First-principles data

With MACE-MPA-0 (machine-learned potential), we obtain for VNb$_{2}$TiN$_{4}$ [P3m1] a cell volume of 80.88 Å³ and a number of formula units Z of 1. Calculations on CaPb$_{4}$Se$_{5}$ [I4/m] with PET-OMat-S (machine-learned potential) yield a unit cell volume (Z = 2) of 587.8 Å³.